DFT results

Be2HfC2 (space group P-3m1, trigonal) / DFT-HSE06 / conventional cell volume (Z = 1) 45.70 Å³ / volume per atom 9.140 Å³
PbB2HfO6 (space group R-3, rhombohedral) / r2SCAN+rVV10 / unit cell volume (hexagonal axes, 30 atoms) 359.9 Å³ / volume per atom 12.00 Å³